First-principles data

Compound, Space group, Functional, Result
VTa5C6, C2/m, DFT (PBEsol), cell volume V (Z = 2) 256.4 Å³
NiPdGe, "P6̄2m, hexagonal", DFT (r2SCAN), cell volume V 120.3 Å³; number of formula units Z 3
NbMo₆, "R3̄, rhombohedral", DFT (r2SCAN), "cell volume V (hexagonal axes, Z = 3) 334.5 Å³"
CoNiCuAl₂, "P3m1, trigonal", r²SCAN-L, cell volume V (5 atoms) 65.38 Å³; volume per atom 13.08 Å³